DFT results

Q: What does DFT-r2SCAN give for NiPdSb in P4/nmm?
A: The mean Bader basin volume (Ni) is 11.4 Å³, the mean Bader basin volume (Pd) is 17.9 Å³ and the mean Bader basin volume (Sb) is 19.5 Å³.

Q: What does r²SCAN+U give for CaIO<sub>2</sub>Pu in P2<sub>1</sub>/m?
A: The mean Bader basin volume (Ca) is 13.5 Å³, the mean Bader basin volume (Pu) is 21.3 Å³, the mean Bader basin volume (O) is 15.9 Å³ and the mean Bader basin volume (I) is 49.8 Å³.

Task: estimate the r²SCAN+rVV10 result for FeRb<sub>3</sub>Se<sub>4</sub> in C2.
Answer: mean Bader basin volume (Rb) 29.5 Å³, mean Bader basin volume (Fe) 13.4 Å³ and mean Bader basin volume (Se) 40.0 Å³

Task: estimate the DFT-r2SCAN result for N<sub>3</sub>Ta<sub>2</sub>V<sub>4</sub>Zn<sub>3</sub> in C2/c.
Answer: mean Bader basin volume (Ta) 15.5 Å³, mean Bader basin volume (V) 9.4 Å³, mean Bader basin volume (Zn) 14.8 Å³ and mean Bader basin volume (N) 9.4 Å³